Task: estimate the DFT (r2SCAN) result for In2AlF5 (space group P4/mmm).
Answer: ΔHf -2.78 eV per atom

Q: What does SevenNet-l3i5+D3(BJ) (machine-learned potential) give for tetragonal LaSrO₂Br (space group I4mm)?
A: The ΔHf is -3.05 eV per atom.

Q: What does r²SCAN+U+rVV10 give for Ag5Mn3Cl16 (space group Cm)?
A: The ΔHf is -0.90 eV per atom.

Task: estimate the r²SCAN+rVV10 result for a random solid solution of Cu₂Cd₀.₄Zn₀.₆GeTe₄ (space group I4̄2m).
Answer: ΔHf -0.20 eV per atom

Task: estimate the PET-OMat-S (machine-learned potential) result for cubic Mg-Zr-Ir-Ga compound MgZrIrGa (space group F4̄3m).
Answer: ΔHf -0.56 eV per atom

Experiment gives B4C (R-3m) a formation enthalpy of -17.1 kcal/mol (298 K).
Task: estimate the r²SCAN+rVV10 result for monoclinic B₄C (space group Cm).
Answer: ΔHf -0.13 eV per atom

Task: estimate the DFT (r2SCAN) result for hexagonal Ba-Zn-Al compound BaZn₃Al₂ (space group P6/mmm).
Answer: ΔHf -0.16 eV per atom

Task: estimate the r²SCAN+rVV10 result for orthorhombic NaAgSrBr₄ (sodium silver strontium bromide) (space group Imma).
Answer: ΔHf -1.62 eV per atom

Task: estimate the BEEF-vdW result for monoclinic Au-Ni compound Au₅Ni₄ (space group C2/m) (moments aligned ferromagnetically) (remark: doubtful: it includes the strain energy of another functional's geometry).
Answer: ΔHf 0.17 eV per atom

Task: estimate the r²SCAN+U result for tetragonal K₂MgCoF₆ (potassium magnesium cobalt fluoride) (space group P4/mmm).
Answer: ΔHf -3.14 eV per atom

Q: What does DFT (r2SCAN) give for monoclinic AlHfVO₆ (aluminum hafnium vanadium oxide) (space group P2₁/m)?
A: The ΔHf is -3.09 eV per atom.

Q: What does DFT (r2SCAN) give for tetragonal Ba₄SrSn₅O₁₅ (barium strontium tin oxide) (space group P4/mmm)?
A: The ΔHf is -2.46 eV per atom.

Task: estimate the r²SCAN+rVV10 result for orthorhombic Fe₂PdSe₃ (iron palladium selenide) (space group Cmme).
Answer: ΔHf -0.32 eV per atom

Task: estimate the r²SCAN+rVV10 result for Na3Pu3SbSe8 (space group R-3m).
Answer: ΔHf -1.45 eV per atom

Task: estimate the MS1 result for monoclinic InGaBP₃ (space group Cm) (remark: doubtful: it includes the strain energy of another functional's geometry).
Answer: ΔHf -0.20 eV per atom

Q: What does PET-OMat-S (machine-learned potential) give for tetragonal Y-Ti-Rh compound Y₂TiRh₃ (space group P4/mmm)?
A: The ΔHf is -0.77 eV per atom.